Calculated properties

1. BaI4O12Pd (P1): RPBE (remark: it relaxed far from the starting structure) unit cell volume 374.4 Å³, number of formula units Z 1, volume per atom 20.80 Å³
2. Ba2SrTlO (P4/mmm): MACE-MPA-0 (machine-learned potential) unit cell volume 162.2 Å³, number of formula units Z 1
3. Ba3O12SrW2Zn2 (R3m): r2SCAN unit cell volume (hexagonal axes) 792.0 Å³, number of formula units Z 3
4. N2SiZn (R3m): r2SCAN unit cell volume (hexagonal axes) 125.8 Å³, number of formula units Z 3
5. yttrium copper telluride (YCuTe2) (P63mc): r2SCAN+rVV10 unit cell volume 222.4 Å³, number of formula units Z 2
6. intermetallic TiTa2Pt (P42/mmc): r2SCAN unit cell volume (Z = 2) 134.2 Å³
7. cubic perovskite MoNaO3: r2SCAN+rVV10 unit cell volume 57.45 Å³, number of formula units Z 1, volume per atom 11.49 Å³
8. molybdenum cobalt gallium carbide (MoCoGaC) (P-6m2): PET-OMat-S (machine-learned potential) unit cell volume (8 atoms) 96.38 Å³, volume per atom 12.05 Å³